Simulation summary

Ca₅Y₄Ge₁₀ (No. 65) by r2SCAN → surface energy γ of the lowest-energy face in its most stable termination 0.38 J m-2, WF of the most easily formed facet in its most stable termination 2.13 eV
Ta₅Ni₁₃Pd₂ (No. 59) by r2SCAN → surface energy γ of the lowest-energy face in its most stable termination 2.13 J m-2, WF of the most easily formed facet in its most stable termination 4.72 eV, top-view Pd coverage of the most stable facet 77 %